compound, functional, remark, electron injection barrier [eV], hole injection barrier [eV]
"Ir(100) contact on B6P(10-11), coincidence cell 3", r²SCAN+rVV10 with HSE06 band edges, this method failed a lab check: a barrier's change between two metals on one substrate, 1.81, 1.39
Hf on ZnS(110), r²SCAN with HSE06 band edges, this method failed a lab check: a barrier's change between two contacts on one III–V crystal; this method failed a lab check: a barrier's change between two nitrides or other such compounds on Si or Ge, 0.854, 2.50
V3Rh/BeTe(001), r²SCAN with HSE06 band edges, this method failed its lab check, 2.43, -0.02
ZrNCl monolayer contacted by graphite, r²SCAN+rVV10 with HSE06 band edges, "this method failed a lab check: a barrier's change between two contacts, against spectra", 0.259, 2.622
W5Si3(110) contact on trigonal SiO2(01-11), r²SCAN+rVV10 with HSE06 band edges, this method failed a lab check: a barrier's change between two metals on one substrate, 4.25, 3.61
NiTe2(0001) contact on Sr2TiO4(001), r²SCAN+rVV10 with HSE06 band edges, this method failed a lab check: a barrier's change between two metals on one substrate, 2.22, 1.31
TaCo2Ga/4H-SiC(0001), r²SCAN with HSE06 band edges, this method failed its lab check, 1.05, 2.09
WC on InAlAs2(110), r²SCAN with HSE06 band edges, this method failed a lab check: a barrier's change between two contacts on one III–V crystal; this method failed a lab check: a barrier's change between two nitrides or other such compounds on Si or Ge, 0.328, 1.03